compound; symmetry; functional; result; experiment
KCd4As3; R-3m, rhombohedral; r2SCAN; "calculated density 5.60 g/cc; energy above the convex hull of competing phases -26 meV/atom; cohesive energy (E_coh) 2.07 eV per atom; density of states at the Fermi energy 0.01 per eV per atom"; -
LaCo4B4; P42/n, tetragonal; r2SCAN; "calculated density 7.33 g/cc; energy above the convex hull of competing phases 24 meV/atom; cohesive energy (E_coh) 5.65 eV per atom"; -
LiLuO2; Pnma, orthorhombic; r2SCAN; "calculated density 7.62 g/cc; energy above the convex hull of competing phases -27 meV/atom; cohesive energy (E_coh) 6.08 eV per atom"; -
Cs2NiP2; Cmcm, orthorhombic; r2SCAN; "calculated density 4.26 g/cc; energy above the convex hull of competing phases -58 meV/atom; cohesive energy (E_coh) 3.15 eV per atom"; -
CsAsO2; I-4; r2SCAN; "calculated density 4.16 g/cc; energy above the convex hull of competing phases -8 meV/atom; cohesive energy (E_coh) 3.93 eV per atom"; -
germanium arsenide; R3m, rhombohedral; optB86b-vdW; "calculated density 5.07 g/cc; energy above the convex hull of competing phases 27 meV/atom; density of states at the Fermi energy 0.07 per eV per atom"; GeAs (tetragonal high-pressure phase (distorted NaCl), quenched, I4mm): density 6.1 g/cm³ (X-ray density)
strontium aluminum fluoride; I4/m, tetragonal; r2SCAN; "calculated density 3.90 g/cc; energy above the convex hull of competing phases 10 meV/atom; cohesive energy (E_coh) 5.44 eV per atom"; -
rhenium monocarbide; P-6m2, hexagonal; r2SCAN; "calculated density 16.49 g/cc; cohesive energy (E_coh) 7.39 eV per atom; density of states at the Fermi energy 0.362 per eV per atom"; -
KNaRhH5; Pmm2, orthorhombic; r2SCAN; "calculated density 2.67 g/cc; energy above the convex hull of competing phases 52 meV/atom; cohesive energy (E_coh) 2.71 eV per atom"; -
Dy2SeSCl2; Pmm2, orthorhombic; vdW-DF3-opt2; "calculated density 5.17 g/cc; energy above the convex hull of competing phases 46 meV/atom"; -
Co3Ni2Be4P; R-3m, rhombohedral; r2SCAN; "calculated density 6.72 g/cc; energy above the convex hull of competing phases 89 meV/atom; cohesive energy (E_coh) 4.54 eV per atom; density of states at the Fermi energy 0.41 per eV per atom"; -
potassium hexafluoroniobate; P-31c, trigonal; r2SCAN; "calculated density 2.36 g/cc; energy above the convex hull of competing phases 14 meV/atom; cohesive energy (E_coh) 4.96 eV per atom"; -